First-principles data

- Li4SrP2 [R-3m]: HSE06 with spin–orbit coupling intrinsic conductivity per unit relaxation time (σ/τ) at T = 900 K 0.00046 ×10¹⁸ per Ω m s
- Sr3Ca3As4P2 [P-62m]: HSE06 with spin–orbit coupling intrinsic σ/τ along the a axis at room temperature 2.2e-06 ×10¹⁸ per Ω m s, intrinsic σ/τ along the a axis at 600 K 0.0033 ×10¹⁸ per Ω m s, intrinsic σ/τ along the a axis at 900 K 0.049 ×10¹⁸ per Ω m s, undoped conductivity σ along lattice vector c divided by scattering time τ at room temperature 1.4e-05 ×10¹⁸ per Ω m s, undoped conductivity σ along lattice vector c divided by scattering time τ at 600 K 0.022 ×10¹⁸ per Ω m s, undoped conductivity σ along lattice vector c divided by scattering time τ at 900 K 0.36 ×10¹⁸ per Ω m s
- CaGaN [P4/nmm]: HSE06 with spin–orbit coupling intrinsic conductivity per unit relaxation time (σ/τ) at room temperature 410 ×10¹⁸ per Ω m s, intrinsic conductivity per unit relaxation time (σ/τ) at T = 600 K 410 ×10¹⁸ per Ω m s, intrinsic conductivity per unit relaxation time (σ/τ) at T = 900 K 410 ×10¹⁸ per Ω m s
- Cu2HgGeSe2S2 [Fmm2]: r2SCAN with spin–orbit coupling (remark: The undoped crystal's own electrons and holes change the coefficient by 10 μV/K or more up to 10¹⁸ per cm³ at 300 K, up to 10¹⁹ at 600 K and up to 10²⁰ at 900 K, and the second set's often at heavier doping and lower temperature too. Those values, of which some even have their sign reversed, hang on the gap, and on giving electrons and holes the same relaxation time. r2SCAN usually makes a gap too narrow. HSE06 gives these bands a gap of 0.81 eV) undoped conductivity σ along lattice vector c divided by scattering time τ at room temperature 0.041 ×10¹⁸ per Ω m s, undoped conductivity σ along lattice vector c divided by scattering time τ at 600 K 0.64 ×10¹⁸ per Ω m s, undoped conductivity σ along lattice vector c divided by scattering time τ at 900 K 1.9 ×10¹⁸ per Ω m s